Calculated properties

Compound	Symmetry	Method	Result
Ca5Ni13Ga2	P-3m1	r2SCAN+rVV10	unit-cell volume (Z = 1) 336.6 Å³
Ca2P2Se6	R-3, rhombohedral	r2SCAN meta-GGA	unit-cell volume (hexagonal axes) 846.6 Å³; number of atoms in the cell 30; volume per atom 28.22 Å³
TiNbMo	P3m1, trigonal	r2SCAN meta-GGA	unit-cell volume (Z = 1) 50.07 Å³; volume per atom 16.69 Å³
BaHOCl	P63mc, hexagonal	HSE06 hybrid DFT	unit-cell volume (8 atoms) 176.6 Å³; volume per atom 22.07 Å³